DFT results

At the r²SCAN+rVV10 level, C2H12N2O16S3U2 (P1) shows an electrons per atom (filled shells, N 2p) of 4.1, a band centre from the valence band top (filled shells, N 2p) of -6.67 eV, an electrons per atom (filled shells, H 1s) of 0.6, a band centre from the valence band top (filled shells, H 1s) of -5.75 eV, an electrons per atom (filled shells, U 6d) of 1.7 and a band centre from the valence band top (filled shells, U 6d) of -3.69 eV.
At the HSE level, Hf2MnAu (P4/mmm) shows a formation energy of -0.02 eV/atom.
At the r²SCAN + SOC level, n-type conduction in BaSrCaMgSi2O8 (P3m1) shows a highest power factor over relaxation time (300 K) of 4.9 ×10¹⁰ W/(m K² s), a highest power factor over relaxation time (600 K) of 16 ×10¹⁰ W/(m K² s) and a highest power factor over relaxation time (900 K) of 30 ×10¹⁰ W/(m K² s).
According to HSE06 + SOC, holes in scheelite-type LaAsO4 (remark: The holes are so heavy that they may hop rather than move in bands, which the calculation assumes) has a highest power factor over relaxation time (300 K) of 21 ×10¹⁰ W/(m K² s), a highest power factor over relaxation time (600 K) of 30 ×10¹⁰ W/(m K² s) and a highest power factor over relaxation time (900 K) of 32 ×10¹⁰ W/(m K² s).
According to PET-MAD-S 1.6 (machine-learned potential), GaGeP (P3m1) has a formation energy of -0.32 eV/atom.
According to r²SCAN, MgAl2SiN4 (Pmn2_1) has a formation energy of -1.50 eV/atom.
According to r²SCAN+rVV10, Cs5TlCl6 (C2/m) has a formation energy of -2.11 eV/atom.
At the r²SCAN+rVV10 level, glassy SnO<sub>2</sub>–In<sub>2</sub>O<sub>3</sub>–Al<sub>2</sub>O<sub>3</sub> (65.8 mol% SnO<sub>2</sub>, 20.8 mol% In<sub>2</sub>O<sub>3</sub>, 13.4 mol% Al<sub>2</sub>O<sub>3</sub>) (remark: a learned potential made the glass) shows a density of 6.14 g/cm³.
According to r²SCAN+U, Cr2RhWO8 (Cmmm) has a net magnetic moment of 0.00 μB/atom.
According to HSE06 + SOC, wurtzite GaAs (P6_3mc) has a undoped Seebeck coefficient (600 K) of -757 μV/K and a undoped Seebeck coefficient (900 K) of -527 μV/K.
At the r²SCAN+rVV10 level, Zr2Se3S3 (Pm) shows an energy above hull of 50 meV/atom, a cohesive energy of 4.97 eV/atom and a density of 4.67 g/cm³.
According to r²SCAN, the (001) surface of Ag2MgSiTeSe3 (Cm) has a surface energy of 0.27 J/m2.